| compound | space group | functional | result |
|---|---|---|---|
| cubic platinum (Pt) | Fm-3m, cubic | DFT-PBEsol | unit-cell volume (4 atoms) 60.06 Å³ |
| Hf4ZrPd | P4/mmm | DFT (r2SCAN) | cell volume V (Z = 1) 126.2 Å³ |
| tetragonal AgGaS4Zn2 | I-42m, tetragonal | hybrid DFT (HSE06) | unit-cell volume 333.1 Å³; number of atoms in the cell 16 |
| CrW | Pm-3m | DFT (LDA) | cell volume V 26.33 Å³; number of formula units Z 1 |
| rhombohedral Mo2O11V2 | R-3m, rhombohedral | r²SCAN+rVV10 | cell volume V (hexagonal axes, Z = 3) 616.0 Å³; volume per atom 13.69 Å³ |
| tetragonal Ba2O8Pb4Ti | I4/mmm, tetragonal | DFT-PBEsol | conventional cell volume (30 atoms) 539.5 Å³ |
| NiAl6 | R-3m | DFT-PBEsol | cell volume V (hexagonal axes, 21 atoms) 315.9 Å³ |
| hexagonal lead(II) oxide (PbO) | P6_3mc, hexagonal | rVV10 | unit cell volume (8 atoms) 174.2 Å³ |
| rocksalt sodium bromide | - | SCAN+rVV10 | unit-cell volume 201.7 Å³; number of formula units Z 4 |
| PtNi3GeSi3 | Pm | PET-OMat-S (machine-learned potential) | unit cell volume (8 atoms) 106.7 Å³; volume per atom 13.34 Å³ |
| monoclinic ordered Zr0.5Ti0.5TaSi | Cm, monoclinic | MACE-MPA-0 (machine-learned potential) | cell volume V 201.3 Å³; number of atoms in the cell 12; volume per atom 16.78 Å³ |
| monoclinic CoFeGe2 | P2_1, monoclinic | DFT (r2SCAN) | volume of the unit cell 99.68 Å³; number of formula units Z 2; volume per atom 12.46 Å³ |
| trigonal Ca3Fe2MgO9 | P-3m1, trigonal | DFT (r2SCAN) | conventional cell volume 159.5 Å³; number of atoms in the cell 15; volume per atom 10.64 Å³ |
| ScPb2TaO6 | Amm2 | DFT (r2SCAN) | unit cell volume (20 atoms) 276.5 Å³ |
| La3CuO5 | P-1 | DFT (r2SCAN) | volume of the unit cell (Z = 4) 607.7 Å³ |
| tetragonal palladium sulfide (PdS) | P4_2/mmc, tetragonal | DFT (LDA) | conventional cell volume 71.63 Å³; number of formula units Z 2 |
| RbCrIO6 | C2 | DFT (r2SCAN) | cell volume 285.1 Å³; number of formula units Z 2; volume per atom 15.84 Å³ |
| orthorhombic Au2BaSiTe4 | I222, orthorhombic | WC | volume of the unit cell (Z = 2) 499.6 Å³ |
| tetragonal CuRhSi2Ti | I-4m2, tetragonal | BEEF-vdW | volume of the conventional unit cell (10 atoms) 142.9 Å³; volume per atom 14.29 Å³ |
| orthorhombic AgBr6RhRu | Fdd2, orthorhombic | r²SCAN+rVV10 | volume of the conventional unit cell 1809 Å³; number of formula units Z 8; volume per atom 25.12 Å³ |
| tetragonal AgF4NO2 | I4/m, tetragonal | r²SCAN+rVV10 | volume of the unit cell (16 atoms) 298.1 Å³ |
| SrRuIrAs2 | I-4m2 | PET-OMAD-S (machine-learned potential) | unit-cell volume 195.5 Å³; number of atoms in the cell 10 |
| triclinic C14H18N4O4S2 | P-1, triclinic | r²SCAN+rVV10 | unit-cell volume 420.8 Å³; number of atoms in the cell 42; volume per atom 10.02 Å³ |
| monoclinic NiO7S2 | P2_1, monoclinic | r²SCAN+U | cell volume V (20 atoms) 258.4 Å³ |
| hexagonal C2GeV4Zn | P-6m2, hexagonal | TM | unit cell volume 93.65 Å³; number of atoms in the cell 8 |
| Co2RhPd2 | I4/mmm | DFT (r2SCAN) | unit cell volume 133.7 Å³; number of atoms in the cell 10 |
| tetragonal CuTa5 | P4/mmm, tetragonal | DFT (r2SCAN) | unit cell volume 101.9 Å³; number of atoms in the cell 6 |
| triclinic B4Co5Ni7 | P1, triclinic | PET-OMat-S (machine-learned potential) | conventional cell volume 147.9 Å³; number of formula units Z 1 |
| Cs4SrO3 | Pbca | DFT (r2SCAN) | cell volume (64 atoms) 2013 Å³ |
| trigonal AuInPdSb | P3m1, trigonal | WC | unit cell volume 85.82 Å³; number of formula units Z 1 |
| orthorhombic AlAuPdZr | Imm2, orthorhombic | PET-OMAD-S (machine-learned potential) | unit-cell volume 135.6 Å³; number of formula units Z 2 |
| triclinic Hf3O23Zr9 | P1, triclinic | DFT (r2SCAN) | unit-cell volume 421.0 Å³; number of atoms in the cell 35; volume per atom 12.03 Å³ |